formula  symmetry  system  method  remark  mean transverse normal strain [%]
In4P3As  P3m1, no. 156  [0001] axis strained uniaxially by +0.8%  HSE  -  -0.170
Zn2SnGeN4  I-4  +0.5% uniaxial strain along [001]  r²SCAN  -  -0.191
InGa4AlN6  P3, no. 143  [0001] axis strained uniaxially by -0.5%  r²SCAN  -  0.106
Ni2Mo3O8  P63mc  -1% uniaxial strain along [0001]  r²SCAN  doubtful: a label or description may not fit the structure that was computed  0.228